Calculated properties

| Compound | Symmetry | Theory | Result |
|---|---|---|---|
| columbium | Fddd, orthorhombic | r2SCAN | avg. Bader vol. (Nb) 18.4 Å^3 |
| BaCu2Ga | Pmmn | r2SCAN | avg. Bader vol. (Ba) 30.2 Å^3; avg. Bader vol. (Cu) 18.3 Å^3; avg. Bader vol. (Ga) 22.9 Å^3 |
| Sr2Ag12Al5 | R-3m, rhombohedral | r2SCAN | avg. Bader vol. (Sr) 19.4 Å^3; avg. Bader vol. (Ag) 21.6 Å^3; avg. Bader vol. (Al) 13.4 Å^3 |
| anti-Th3P4-type La4Bi3 | - | r2SCAN+rVV10 | avg. Bader vol. (La) 26.8 Å^3; avg. Bader vol. (Bi) 44.2 Å^3 |
| Ag5AuSn | C2/c, monoclinic | r2SCAN | avg. Bader vol. (Ag) 17.7 Å^3; avg. Bader vol. (Au) 21.5 Å^3; avg. Bader vol. (Sn) 21.4 Å^3 |
| ZrTi3In2N2 | P3m1 | r2SCAN | avg. Bader vol. (Zr) 14.9 Å^3; avg. Bader vol. (Ti) 10.4 Å^3; avg. Bader vol. (In) 25.3 Å^3; avg. Bader vol. (N) 12.1 Å^3 |
| EuCuO2 | R-3m | r2SCAN+U | avg. Bader vol. (Eu) 15.8 Å^3; avg. Bader vol. (Cu) 20.4 Å^3; avg. Bader vol. (O) 14.6 Å^3 |
| InSn | P2_1/m, monoclinic | r2SCAN | avg. Bader vol. (In) 26.2 Å^3; avg. Bader vol. (Sn) 28.2 Å^3 |